Calculated properties

Crystal & Space group & Method & Result \\
\hline
Pca2$_{1}$ Bi$_{2}$MoO$_{6}$ (100)/Pbam Bi$_{2}$Al$_{4}$O$_{9}$ (100) interface & - & r2SCAN+rVV10 & W$_{sep}$ 0.558 J/m^2; shortest interatomic distance across the interface 2.10 Å; interface dipole potential step ΔV 0.585 eV \\
Rb3NbS4 & Pnma & r2SCAN+rVV10 & electron occupation of the 4p subshell per rubidium atom 6.0; occupied Rb 4p band centre relative to the VBM -9.90 eV; electron occupation of the 4d subshell per niobium atom 3.9; electron occupation of the 3p subshell per sulfur atom 4.8; occupied S 3p band centre relative to the VBM -1.29 eV \\
tetragonal Fe$_{4}$CoNi$_{3}$ & I4/mmm & GAM & D(E) averaged from about 0.4 eV below to about 0.4 eV above E$_{F}$ 0.830 states/eV per atom; spin polarization P close to the Fermi level -67.95 %; maximum local spin moment 2.788 μ_B \\
LaMnC & P-1 & r2SCAN meta-GGA & DOS at the Fermi level 0.28 per eV per atom \\